DFT results

monoclinic Cs₃Sc₇Zr₃S₁₅ (Cm, #8) / r²SCAN / cell volume V 1365 Å³ / number of atoms in the cell 56
MgCd2CoO4 (Cm) / SevenNet-l3i5 (machine-learned potential) / cell volume V (16 atoms) 234.7 Å³